Calculated properties

## Cu3BiPAs2 [P-6m2, No. 187]
LDA results
cell volume: 163.4 Å³
number of formula units Z: 1

## Ti5C2N3 [R-3m, No. 166]
vdW-DF-C09 results
volume of the conventional unit cell (hexagonal axes): 288.8 Å³
number of formula units Z: 3
volume per atom: 9.627 Å³

## LaLuCu2O2S2 [P4mm, No. 99]
MACE-MPA-0+D3(BJ) (machine-learned potential) results
volume of the unit cell: 119.6 Å³
number of formula units Z: 1

## In2AlGa5Sb2As6 [Fmm2]
PBEsol results
unit cell volume: 1635 Å³
number of formula units Z: 4

## TmVO4 [I41/amd]
PET-OMat-S (machine-learned potential) results
unit-cell volume (Z = 4): 319.5 Å³

## YCl [R-3m, No. 166]
PBE+D3(BJ) results
volume of the unit cell (hexagonal axes, 12 atoms): 328.5 Å³

## ZrTi2VSi4 [Pmmm, No. 47]
PBEsol results
cell volume V: 117.0 Å³
number of atoms in the cell: 8

## NbFeB [P-62m, No. 189]
PET-OMat-S (machine-learned potential) results
volume of the conventional unit cell: 100.2 Å³
number of atoms in the cell: 9
volume per atom: 11.14 Å³

## Sc2Te3 [Fdd2]
r2SCAN+rVV10 results
unit cell volume (40 atoms): 1224 Å³
volume per atom: 30.61 Å³

## rocksalt HfB
r²SCAN results
unit cell volume: 112.3 Å³
number of formula units Z: 4

## Pt2CoAl2 [I4/mmm, No. 139]
PET-OMat-S (machine-learned potential) results
unit cell volume (10 atoms): 145.1 Å³

## Ti2VGe2Si4 [C222, No. 21]
rVV10 results
unit cell volume (Z = 2): 262.8 Å³